Calculations on AuC2InMn6 (space group P4/mmm, tetragonal) with AM05 (remark: another spin order may be lower) yield a magnetic moment of 14.35 μB per formula unit.

Calculations on IrMnZn4 (space group C2/m, monoclinic) with optB88-vdW yield a magnetic moment of 0.00 μB per formula unit.

Calculations on Ge8Y3 (space group Immm, orthorhombic) with r²SCAN yield a magnetic moment of 0.00 μB per formula unit.

Calculations on NiO2Pt (space group Pmna, orthorhombic) with r2SCAN+U yield a magnetic moment of 0.00 μB per formula unit.

Calculations on K2NiO3 (space group C2/c) with r2SCAN+U yield a magnetic moment of 0.00 μB per formula unit.

Calculations on HfO6Th2 (space group P21/c, monoclinic) with r²SCAN yield a magnetic moment of 0.00 μB per formula unit.

With r2SCAN+rVV10, we obtain for AcF6La (space group Pmmn, orthorhombic) a magnetic moment of 0.00 μB per formula unit.

With r2SCAN+rVV10, we obtain for CeI6Li2 (space group P-31m, trigonal) a magnetic moment of 0.00 μB per formula unit.

With PBEsol, we obtain for CrCoGe (space group P63/mmc) (remark: other calculations of this phase find no net moment) a magnetic moment of 2.17 μB per formula unit.

Calculations on LiNbAs (space group Pnma) with r²SCAN yield a magnetic moment of 0.00 μB per formula unit.

With PBEsol, we obtain for HfNi6Pt4ZnAl8 (space group I4/mmm) a magnetic moment of 0.00 μB per formula unit.

Calculations on CrF6Nb (space group P4/mmm, tetragonal) with r²SCAN yield a magnetic moment of 2.77 μB per formula unit.

With r2SCAN+rVV10, we obtain for Ag2NiSe4Si (space group P1, triclinic) a magnetic moment of 0.00 μB per formula unit.

With r2SCAN+D4, we obtain for Pt3Tm (space group Pm-3m, cubic) (remark: 4f moments left out) a magnetic moment of 0.00 μB per formula unit.

Calculations on Yb2(C3H2O6)3·6H2O (space group R32, rhombohedral) with r2SCAN+rVV10 yield a magnetic moment of 2.00 μB per formula unit.

Calculations on ClCrS (space group Pmmn, orthorhombic) with PBEsol+SOC yield a magnetic moment of 3.00 μB per formula unit.